Computed values

[DFT (PBEsol)] potassium lanthanum titanium oxide KLaTi2O6 in Amm2, orthorhombic: cell volume V (Z = 2) = 235.8 Å³
[r2SCAN meta-GGA] molybdenum rhenium selenide MoRe2Se4 in P-1, triclinic: unit cell volume (Z = 2) = 303.2 Å³
[DFT (PBEsol)] calcium tin antimonide CaSnSb2 in I-42d, tetragonal: unit cell volume = 563.5 Å³, number of formula units Z = 4
[r2SCAN+D3(BJ)] 2H-SnS2 in P-3m1: unit cell volume = 68.86 Å³, number of atoms in the cell = 3, volume per atom = 22.95 Å³
[DFT-LDA] yttrium copper silicide YCuSi in P6_3/mmc, hexagonal: volume of the conventional unit cell = 105.1 Å³, number of atoms in the cell = 6
[MACE-MPA-0 (machine-learned potential)] magnesium lanthanum platinum oxide MgLa2PtO6 in P2_1/c, monoclinic: volume of the conventional unit cell = 257.4 Å³, number of atoms in the cell = 20, volume per atom = 12.87 Å³
[PET-MAD-S 1.6 (machine-learned potential)] GaAl2PAs2 in P3m1, trigonal: conventional cell volume = 132.2 Å³, number of formula units Z = 1
[r2SCAN meta-GGA] Cu3SbSe4 in Fmm2, orthorhombic: volume of the conventional unit cell = 724.8 Å³, number of atoms in the cell = 32